Calculated properties

At the r2SCAN level, Zr5Au3 (P4/mmm) shows an electrons per atom (filled shells, Zr 4d) of 3.1, a band centre from the Fermi level (filled shells, Zr 4d) of -1.80 eV, an electrons per atom (filled shells, Au 5d) of 9.5 and a band centre from the Fermi level (filled shells, Au 5d) of -5.29 eV. At the MACE-MPA-0+D3(BJ) (machine-learned potential) level, CaIn2TiO6 (R3) (remark: without LO-TO splitting) shows a top optical phonon of 625 cm-1. At the PBEsol level, In2Al3N5 (I-4m2) (remark: without LO-TO splitting) shows a top optical phonon of 750 cm-1. According to r2SCAN, BaAg2GaS4 (I222) has a mean Bader basin volume (Ag) of 20.7 Å³, a mean Bader basin volume (Ba) of 25.2 Å³, a mean Bader basin volume (Ga) of 12.0 Å³ and a mean Bader basin volume (S) of 26.3 Å³. According to r2SCAN, Pd12PtSb3 (P4/mmm) has a reflectance (450 nm) of 63 %, a reflectance (550 nm) of 67 %, a reflectance (633 nm) of 63 % and a reflectance (650 nm) of 62 %. According to r2SCAN, Hf2MoAu (P4/mmm) has an interband ε2 (0.5 eV) of 62, an interband ε2 (0.75 eV) of 36, an interband ε2 (1 eV) of 22, an interband ε2 (1.25 eV) of 21, an interband ε2 (1.5 eV) of 17 and an interband ε2 (2 eV) of 16. According to OFR2, Ge2SnSSe2 (C2) (C2 order with 50% unlike pairs) (remark: doubtful: it includes the strain energy of another functional's geometry) has an energy relative to the Imm2 order of -0.895 meV/atom. According to r2SCAN, ZnInCrSe4 (Imma) has a mean on site force constant (Zn) of 78 N/m, a mean on site force constant (In) of 121 N/m, a mean on site force constant (Cr) of 149 N/m and a mean on site force constant (Se) of 122 N/m. According to r2SCAN+rVV10, La4GePS2 (P2/m) has a permittivity at 633 nm (ε1) of 4.7 and a permittivity at 633 nm (ε2) of 5.9. According to MACE-MPA-0 (machine-learned potential), InMnVF6 (P312) has an elastic constant C44 of 6.39 GPa, a Poisson's ratio (Hill average) of 0.349, a longitudinal speed of sound in a polycrystal of 3.693 km/s, a transverse speed of sound in a polycrystal of 1.777 km/s and an elastic Debye temperature of 226.0 K. According to HSE06, Rb4PdO4 (C2/m) has a calculated band gap of 1.27 eV. According to r2SCAN with HSE06's shift, SiO2–B2O3–MgO glass (70.3 mol% SiO2, 9.9 mol% B2O3, 19.8 mol% MgO) (remark: a learned potential made the glass) has a calculated Tauc gap of 6.890 eV and a refractive index at 633 nm of 1.497.